Calculated properties

Ba5SrMg2Si4O16 (space group P2) was studied in DFT-r2SCAN, where its volume of the unit cell equals 781.2 Å³ and its number of atoms in the cell equals 56.